DFT results

We ran r²SCAN shifted to the HSE06 gap on K₂Ga₂O₇B₂ (space group P321) and found that its photon energy hν at the 1 per micron onset of direct absorption is 6.05 eV, its calculated energy difference ΔE (absorption onset minus band gap) is 0.35 eV, its photon energy hν at the 10 per micron onset of direct absorption is 7.08 eV, its α_dir(589 nm) is 0.00 per μm and its maximum theoretical PV efficiency for a 0.5-micrometer-thick absorber (direct absorption only) is 0.0 %.
We ran r²SCAN+rVV10 shifted to the HSE06 gap on RbAs₄O₆At (space group P6/mmm) and found that its photon energy hν at the 1 per micron onset of direct absorption is 3.76 eV, its calculated energy difference ΔE (absorption onset minus band gap) is 0.49 eV, its photon energy hν at the 10 per micron onset of direct absorption is 3.81 eV, its α_dir(589 nm) is 0.00 per μm and its maximum theoretical PV efficiency for a 0.5-micrometer-thick absorber (direct absorption only) is 0.3 %.
We ran r²SCAN+U shifted to the HSE06 gap on VNaCs₂F₆ (space group C2/m) and found that its photon energy hν at the 1 per micron onset of direct absorption is 7.22 eV, its calculated energy difference ΔE (absorption onset minus band gap) is 3.58 eV, its photon energy hν at the 10 per micron onset of direct absorption is 7.61 eV, its α_dir(589 nm) is 0.00 per μm and its maximum theoretical PV efficiency for a 0.5-micrometer-thick absorber (direct absorption only) is 0.1 %.
When NaMg(SO4)F (space group C2/c) is calculated with r²SCAN shifted to the HSE06 gap, the photon energy hν at the 1 per micron onset of direct absorption is 9.11 eV, the calculated energy difference ΔE (absorption onset minus band gap) is 1.23 eV, the photon energy hν at the 10 per micron onset of direct absorption is 9.72 eV, the α_dir(589 nm) is 0.00 per μm and the maximum theoretical PV efficiency for a 0.5-micrometer-thick absorber (direct absorption only) is 0.0 %.